The (11-20) surface of Nb2GaC (R-3m) (9.4 Å film) was studied in rev-vdW-DF2, where its electronic density of states near the Fermi level (within about 0.2 eV) equals 0.605 states/eV per atom.
When SrSn2Se4 (orthorhombic) is measured, the density is 5.245 g/cm³ (X-ray density). SrSn2Se4 (I222) was studied in r²SCAN+rVV10, where its mass density equals 5.17 g/cc.